{"compound": "UNiP2", "space_group": "P4/nmm, tetragonal", "method": "PET-OMat-S (machine-learned potential)", "cell volume V (8 atoms) [Å³]": 126.5}
{"compound": "NbW2", "space_group": "Fd-3m", "method": "LDA", "unit cell volume [Å³]": 404.4, "number of atoms in the cell": 24}
{"compound": "C18H12AuS12", "space_group": "P-1, triclinic", "method": "r2SCAN+D3(BJ)", "unit cell volume (43 atoms) [Å³]": 546.6}
{"compound": "B2 CoAl", "method": "r²SCAN", "unit cell volume [Å³]": 22.46, "number of formula units Z": 1}
{"compound": "Tl3ICl2", "space_group": "Immm, orthorhombic", "method": "r2SCAN+rVV10", "conventional cell volume (Z = 2) [Å³]": 425.6}
{"compound": "NiAu3In8", "space_group": "Pm-3m, cubic", "method": "LDA", "volume of the conventional unit cell [Å³]": 255.9, "number of formula units Z": 1}
{"compound": "Zr2Si", "space_group": "I4/mcm, tetragonal", "method": "r²SCAN", "cell volume V [Å³]": 232.8, "number of atoms in the cell": 12}
{"compound": "Ti4Co16CuNi3", "space_group": "P-43m, cubic", "method": "GGA-PBEsol", "unit-cell volume (Z = 1) [Å³]": 274.0}